r²SCAN run on Pd₄ZnAlI (space group #123) finished: cell volume = 126.4 Å³, number of formula units Z = 1
PBE run on InGaSbAs (space group #25) finished: unit-cell volume = 119.4 Å³, number of formula units Z = 1, volume per atom = 29.84 Å³
PET-OMat-S (machine-learned potential) run on Cu₂SnGeO₆ (space group #146) finished: unit cell volume (hexagonal axes) = 321.1 Å³, number of formula units Z = 3
r2SCAN+rVV10 run on Re₂B₃ (space group #166) finished: volume of the conventional unit cell (hexagonal axes, Z = 3) = 143.8 Å³
r2SCAN+D3(BJ) run on La₄Pt₄IBr₃ (space group #8) finished: unit cell volume = 726.2 Å³, number of formula units Z = 2
PET-MAD-S 1.6+D3(BJ) (machine-learned potential) run on Al2NP (space group R3m) finished: volume of the unit cell (hexagonal axes) = 176.5 Å³, number of atoms in the cell = 12
PET-OMAD-S (machine-learned potential) run on Hf₄AgZnAlGa₅ (space group #2) finished: cell volume = 198.6 Å³, number of formula units Z = 1
MACE-MPA-0 (machine-learned potential) run on Pd₆BiAs (space group #166) finished: unit cell volume (hexagonal axes, 24 atoms) = 404.7 Å³
MACE-MPA-0 (machine-learned potential) run on gadolinium manganite (space group #167) (remark: not the ground state) finished: cell volume V (hexagonal axes) = 354.3 Å³, number of atoms in the cell = 30
r²SCAN run on YFe₂AsP (space group #42) finished: unit cell volume = 292.5 Å³, number of formula units Z = 4
PBEsol run on barium disilicide (space group #191) finished: unit cell volume = 72.52 Å³, number of atoms in the cell = 3
r2SCAN+rVV10 run on RbCuSe (space group #63) finished: unit-cell volume (Z = 4) = 381.1 Å³
rev-vdW-DF2 run on Zr₄NiPd₃Sb₄ (space group #42) finished: cell volume = 1063 Å³, number of formula units Z = 4, volume per atom = 22.14 Å³
HSEsol run on MgAl2Se4 (space group R3m) finished: cell volume (hexagonal axes, 21 atoms) = 485.5 Å³
r2SCAN+D3(BJ) run on silicon disulfide (space group #137) finished: unit cell volume = 124.2 Å³, number of atoms in the cell = 6
r2SCAN+D4 run on AgAl₄GeSb₃ (space group #215) finished: cell volume V = 230.3 Å³, number of atoms in the cell = 9, volume per atom = 25.59 Å³
r²SCAN run on CaZr(AsO₄)₂ (space group #119) finished: conventional cell volume = 296.9 Å³, number of formula units Z = 2
r²SCAN run on In4Ga3P2As5 (space group R3m) finished: volume of the conventional unit cell (hexagonal axes, 42 atoms) = 1061 Å³
r²SCAN run on LaTiNiAs₂ (space group #119) finished: conventional cell volume (Z = 2) = 195.2 Å³
r2SCAN+rVV10 run on SrCuMnTe₃ (space group #63) finished: unit cell volume = 629.3 Å³, number of formula units Z = 4, volume per atom = 26.22 Å³
r²SCAN run on SrBePF (space group #129) finished: unit-cell volume (Z = 2) = 130.7 Å³, volume per atom = 16.34 Å³
HISS run on RuSnPb₇ (space group #174) finished: unit cell volume (Z = 1) = 247.8 Å³
r2SCAN+U run on Ba2MoF6 (space group Cmce) finished: volume of the unit cell = 676.4 Å³, number of atoms in the cell = 36
r²SCAN run on Zr₂Co₁₅Ni₂ (space group #166) finished: unit-cell volume (hexagonal axes) = 687.4 Å³, number of formula units Z = 3